First-principles data

We ran GGA-PBEsol on B2 RuAl and found that its real refractive index (193 nm) is 2.811 and its k (193 nm) is 1.022.

When Ca2HfGeO6 (I4/m) is calculated with r²SCAN (remark: doubtful: two programs disagree under PBEsol), the real refractive index (193 nm) is 3.057 and the k (193 nm) is 0.713.

When the titanium tantalum germanide Ti4TaGe5 (P4/mmm) is calculated with MVS (remark: doubtful), the real refractive index (193 nm) is 1.702.